| compound | space group | system | method | migration energy for three-dimensional diffusion [eV] |
|---|---|---|---|---|
| rhombohedral antimony | - | Sb vacancy diffusion, path: the easiest that leads in all three directions | r²SCAN+rVV10 on a learned potential's paths | 0.88 |
| ruthenium monoboride (RuB) | #187 | B vacancy diffusion, path: the easiest that leads in all three directions | r²SCAN on a learned potential's paths | 3.82 |
| barium metavanadate (BaV2O6) | #21 | Ba vacancy diffusion, ion charge: 2, path: the easiest that leads in all three directions | r²SCAN on a learned potential's paths | 2.01 |
| willemite-type zinc germanate | - | Zn vacancy diffusion, ion charge: 2, path: the easiest that leads in all three directions | r²SCAN on a learned potential's paths | 1.13 |